AgZn2GaSe4 (I-42m) by a learned potential, quasi-harmonic to first order, on a structure that the potential relaxed and DFT didn't -> thermal expansion along c at 300 K by a learned potential 2.7 10⁻⁶/K